Computed values

At the r²SCAN level, YScCl3 (space group C2/m) shows a ρ of 3.13 g/cm^3, an energy relative to competing phases of 1 meV per atom and an atomization energy per atom of 4.51 eV atom⁻¹.

At the r²SCAN level, LuNi4Sb (space group F-43m) shows a ρ of 10.47 g/cm^3, an atomization energy per atom of 4.57 eV atom⁻¹ and an electronic DOS g(E_F) of 1.099 per eV per atom.

At the r²SCAN level, Hg2SbTe (space group C2/m) shows a ρ of 7.41 g/cm^3, an energy relative to competing phases of 51 meV per atom, an atomization energy per atom of 1.48 eV atom⁻¹ and an electronic DOS g(E_F) of 0.041 per eV per atom.

At the r²SCAN level, VCoB4 (space group P6/mmm) shows a ρ of 5.69 g/cm^3, an energy relative to competing phases of 120 meV per atom, an atomization energy per atom of 6.07 eV atom⁻¹ and an electronic DOS g(E_F) of 0.23 per eV per atom.

According to PBE, UTc2Sn (space group P63/mmc) has a ρ of 11.34 g/cm^3, an atomization energy per atom of 5.92 eV atom⁻¹ and an electronic DOS g(E_F) of 1.08 per eV per atom.

At the r2SCAN+rVV10 level, Ba2AuBi6 (space group Fm-3m) shows a ρ of 9.52 g/cm^3, an energy relative to competing phases of 107 meV per atom, an atomization energy per atom of 3.09 eV atom⁻¹ and an electronic DOS g(E_F) of 0.44 per eV per atom.

At the r²SCAN level, LiTlCd2O4 (space group Cm) shows a ρ of 7.00 g/cm^3.

According to r²SCAN, Zr2CoH5 (space group P4/ncc) has a ρ of 6.10 g/cm^3, an energy relative to competing phases of 43 meV per atom, an atomization energy per atom of 3.94 eV atom⁻¹ and an electronic DOS g(E_F) of 0.21 per eV per atom.

At the r²SCAN level, Sr3O(O2)2 (space group Immm) shows a ρ of 4.71 g/cm^3.

According to r²SCAN, TiPtAu2 (space group Pmmn) has a ρ of 16.27 g/cm^3, an energy relative to competing phases of 53 meV per atom, an atomization energy per atom of 4.81 eV atom⁻¹ and an electronic DOS g(E_F) of 0.52 per eV per atom.

According to r²SCAN, Sr2Eu2Sb2O (space group I4/mmm) has a ρ of 5.92 g/cm^3, an energy relative to competing phases of -21 meV per atom, an atomization energy per atom of 4.11 eV atom⁻¹ and an electronic DOS g(E_F) of 0.07 per eV per atom.

At the r²SCAN level, scheelite-type strontium tungstate shows a ρ of 6.33 g/cm^3, an energy relative to competing phases of -122 meV per atom and an atomization energy per atom of 6.41 eV atom⁻¹. Experimentally, it has a density of 6.372 g/cm³ (tetragonal, X-ray).

At the r²SCAN level, antiperovskite Ni3CdN shows a ρ of 9.03 g/cm^3, an energy relative to competing phases of -94 meV per atom, an atomization energy per atom of 4.06 eV atom⁻¹ and an electronic DOS g(E_F) of 0.50 per eV per atom.

According to r²SCAN, LiNdO2 (space group Pmmn) has a ρ of 6.09 g/cm^3.

According to r²SCAN, Ba3W2O5N2 (space group I4/mmm) has a ρ of 8.17 g/cm^3 and an atomization energy per atom of 5.99 eV atom⁻¹.

At the PBE level, YbAuPb (space group F-43m) shows a ρ of 11.49 g/cm^3, an energy relative to competing phases of 42 meV per atom, an atomization energy per atom of 3.13 eV atom⁻¹ and an electronic DOS g(E_F) of 1.62 per eV per atom.

At the r2SCAN+U level, Mn3O2F4 (space group P42/mnm) shows a ρ of 4.25 g/cm^3 and an energy relative to competing phases of 30 meV per atom.

At the r2SCAN+U level, CsFeTiO4 (space group Ima2) shows a ρ of 3.62 g/cm^3 and an energy relative to competing phases of 23 meV per atom.

According to r²SCAN, Ba3PtN (space group Cmcm) has a ρ of 6.94 g/cm^3, an energy relative to competing phases of 96 meV per atom, an atomization energy per atom of 3.93 eV atom⁻¹ and an electronic DOS g(E_F) of 0.33 per eV per atom.

At the r2SCAN+rVV10 level, BaLa2Mo2O3N4 (space group I4/mmm) shows a ρ of 7.17 g/cm^3, an atomization energy per atom of 6.19 eV atom⁻¹ and an electronic DOS g(E_F) of 0.14 per eV per atom.

At the r²SCAN level, Sc2RuHg3 (space group P4/mmm) shows a ρ of 10.78 g/cm^3, an atomization energy per atom of 3.02 eV atom⁻¹ and an electronic DOS g(E_F) of 0.39 per eV per atom.

At the PBE level, U2BiH2 (space group I4/mmm) shows a ρ of 13.16 g/cm^3, an energy relative to competing phases of -11 meV per atom, an atomization energy per atom of 4.08 eV atom⁻¹ and an electronic DOS g(E_F) of 1.18 per eV per atom.

At the r2SCAN+rVV10 level, Tl2In2V2O7 (space group P-3m1) shows a ρ of 6.28 g/cm^3 and an atomization energy per atom of 4.89 eV atom⁻¹.

At the r²SCAN level, ThMn (space group P21/m) shows a ρ of 9.71 g/cm^3, an energy relative to competing phases of 101 meV per atom, an atomization energy per atom of 4.50 eV atom⁻¹ and an electronic DOS g(E_F) of 0.97 per eV per atom.